Computed values

formula, space group, case, functional, remark, result
SiO2, "P3_221, trigonal", "migration of the C_O–V_O pair, α-quartz, q = 0, unpaired electrons: 2", hybrid DFT (HSE06), The r2SCAN search in the smaller supercell gave a path whose top lies 0.2 eV above this path's highest saddle in that same cell, 3D migration barrier 4.45 eV
SrHfV2O8, C2/m, -, r2SCAN shifted to the HSE06 gap, -, refractive index n (λ → ∞) 1.94; optical permittivity ε_opt 3.75; index of refraction at 589 nm 1.98; optical birefringence (λ → ∞) 0.063; birefringence at a wavelength of 589 nm 0.064; reciprocal dispersive power 27
CaGeB2O6, "R-3, rhombohedral", Al at the Ge position, r2SCAN with HSE06 band edges, further charges may be stable, unpaired electron count at charge 0 1; unpaired electron count at charge -1 0.00
cesium titanium oxide (CsTiO2), "I-42d, tetragonal", -, r2SCAN+U, -, G 27 GPa; modulus of elasticity 70 GPa
Cr-Mn-Pt compound CrMn2Pt, "Fm-3m, cubic", -, PET-OMat-S (machine-learned potential), -, formation enthalpy -0.14 eV per atom
KH, Fm-3m, at 300 K, DFT (r2SCAN), -, third-order force as a percentage of the second-order force for classical thermal displacements 25; % of heat-carrying phonon scattering from 4ph processes 32; Wigner coherence term as a percentage of total κL 1
ordered NiGe0.25Si0.75, "P2_1/m, monoclinic", "(100)-oriented surface, outermost layer half a layer of Ni, subsurface 2 Si", DFT (r2SCAN), -, mean tensile surface stress (τ11 + τ22)/2 2.3 N/m
Au10Zn6Ga, P-31m, -, DFT (r2SCAN), -, Vzz(Zn) 3.62 ×10²¹ V/m²; ηQ(Zn) 0.28; unsigned quadrupole coupling constant (QCC) of Zn 10.7 MHz; max. NQR freq. (Zn) 3.16 MHz; Vzz(Ga) -1.86 ×10²¹ V/m²; ηQ(Ga) 0.00
calcium lanthanum gold selenide (Ca2LaAuSe4), "Cmmm, orthorhombic", -, r2SCAN+D3(BJ), -, calculated band gap Eg 1.17 eV
Pd-Cu-Zn compound PdCuZn2, "Pmmn, orthorhombic", -, DFT (r2SCAN), -, σ_abs/V for a small spherical nanoparticle in water at λ = 400–700 nm 30 μm²/μm³; σ_abs/V for a small spherical nanoparticle in water at λ = 700–1350 nm 1.9 μm²/μm³
Mg-Ag-Ga compound Mg5AgGa6, "Immm, orthorhombic", -, DFT (r2SCAN), -, bare intraband plasma frequency ħω_p 8.63 eV; lowest principal unscreened plasma frequency 8.33 eV; lowest bulk plasmon energy 13.27 eV; localised surface plasmon Q factor (−ε1/ε2) for 633 nm light 0.84; fraction of incident sunlight absorbed by an opaque specimen 17 %; visible light transmittance of a 10 nm film 16 %
barium lanthanum bismuth oxide (BaLaBiO4), "Imma, orthorhombic", -, DFT (r2SCAN), -, me* along a 0.37 m_0; me* along b 1.1 m_0; conduction-band effective mass along c 4.2 m_0
cesium tin sulfide (Cs2SnS3), "C2/m, monoclinic", -, r2SCAN+rVV10, -, Vzz(Sn) -14.6 ×10²¹ V/m²; ηQ(Sn) 0.89
silver magnesium fluoride (Ag4MgF6), "P4/mnc, tetragonal", -, DFT (r2SCAN), -, volume 13.9 A^3/atom
EuNpO4(OH)·H2O, P-1, -, DFT (r2SCAN), -, Eu-5d N(EF) per eV per Eu atom 0.023; Eu-4f N(EF) per eV per Eu atom 3.14; Np-6d N(EF) per eV per Np atom 0.004; Np-5f N(EF) per eV per Np atom 2.53; O-2p N(EF) per eV per O atom 0.033; H-1s N(EF) per eV per H atom 0.00
sodium barium silver oxide (NaBa2AgO4), "P4/mmm, tetragonal", -, DFT (r2SCAN), -, rms displacement of Na along c at 298 K 0.136 Å; r.m.s. amplitude of thermal vibration of Na transverse to the c-axis at T = 298 K 0.089 Å; rms displacement of Ag along c at 298 K 0.085 Å; r.m.s. amplitude of thermal vibration of Ag transverse to the c-axis at T = 298 K 0.064 Å; rms displacement of Ba along c at 298 K 0.086 Å; r.m.s. amplitude of thermal vibration of Ba transverse to the c-axis at T = 298 K 0.085 Å
CdAg2SiSe4, "I-42m, tetragonal", -, r2SCAN+rVV10, -, first moment of the normalized silver partial phonon density of states 74 cm⁻¹; first moment of the normalized cadmium partial phonon density of states 92 cm⁻¹; first moment of the normalized silicon partial phonon density of states 351 cm⁻¹; first moment of the normalized selenium partial phonon density of states 151 cm⁻¹
CoPt2Al4, R-3m, -, DFT (LDA), -, density of electronic states g(E) within roughly 0.2 eV on either side of the Fermi level 0.192 states/eV per atom
Heusler Ni2NbGa, Fm-3m, -, DFT (r2SCAN), -, volume 13.1 A^3/atom
BaAu2P4, Fddd, +2% biaxial strain in the (010) plane, HISS, without LO-TO splitting, highest Γ-point phonon frequency 493 cm⁻¹
C4H6O2N4, Cmcm, -, r2SCAN+rVV10, -, G 9 GPa; modulus of elasticity 23 GPa
lithium magnesium rhenium oxide (Li4MgReO6), "C2, monoclinic", -, DFT (r2SCAN), -, energy above the convex hull 24 meV per atom; cohesive energy 4.95 eV per atom; ρ 5.18 g cm⁻³; formation energy E_f calculated with spin–orbit coupling (SOC) -2.227 eV per atom
Mn-Ru compound MnRu4, "R-3m, rhombohedral", "double counting: fixed, bands: pbesol, kelvin: 600", PBEsol+DMFT at 600 K with a fixed double counting, -, relative DMFT spectral weight of the magnetic ions at the poorer gap edge (taken as 0 for no gap or a gap set by a wide band) 0.00 %
CsNpNbO6, Imma, -, r2SCAN+U, -, magnetic moment per atom 0.00 Bohr magnetons per atom